Calculated properties

Within r²SCAN+rVV10, cubic Cu(111)/monoclinic Cu2SnS3(010) is found to have a shortest nearest-neighbour distance across the interface of 2.31 Å and an interface dipole potential of 0.0126 eV.
tetragonal MnPt(110)/cubic CaF2(110) was studied in r²SCAN+rVV10, where its shortest nearest-neighbour distance across the interface equals 2.22 Å and its interface dipole potential equals 2.24 eV.
orthorhombic Sr3P4(100)/rhombohedral Ba2BiSbO6(11-20) was studied in r²SCAN+rVV10, where its shortest nearest-neighbour distance across the interface equals 1.63 Å.
cubic SiC2N4(100)/tetragonal InGaSb2(100) [zincblende (110)] was studied in r²SCAN+rVV10, where its shortest nearest-neighbour distance across the interface equals 1.89 Å.
Within r²SCAN+rVV10, Fd-3m NdPt2(111) on P21212 As2SO6(001) is found to have a shortest nearest-neighbour distance across the interface of 2.22 Å and an interface dipole potential of -1.97 eV.
Fm-3m TiN(100) on F-43m BN(110) was studied in r²SCAN+rVV10, where its shortest nearest-neighbour distance across the interface equals 2.63 Å and its interface dipole potential equals -1.03 eV.
Within r²SCAN+rVV10, cubic Ag(111)/orthorhombic Ca3VN3(010) is found to have a shortest nearest-neighbour distance across the interface of 2.44 Å and an interface dipole potential of 2.22 eV.
Within r²SCAN+rVV10, cubic ZnAl2O4(111)/hexagonal WSe2(0001) is found to have a shortest nearest-neighbour distance across the interface of 2.37 Å.
cubic FeCo(110)/cubic MgO(100), lattice match 2 was studied in r²SCAN+rVV10, where its shortest nearest-neighbour distance across the interface equals 2.24 Å and its interface dipole potential equals 2.04 eV.
cubic Ni3Ge(111)/cubic PbSe(111) was studied in r²SCAN+rVV10, where its shortest nearest-neighbour distance across the interface equals 2.62 Å and its interface dipole potential equals 1.15 eV.
hexagonal NbB2(10-11)/tetragonal BaTiO3(100) was studied in r²SCAN+rVV10, where its shortest nearest-neighbour distance across the interface equals 2.11 Å and its interface dipole potential equals -0.02 eV.
rhombohedral BiAlO3(11-20)/tetragonal Ga2AsP(112) [zincblende (110)] was studied in r²SCAN+rVV10, where its shortest nearest-neighbour distance across the interface equals 1.89 Å.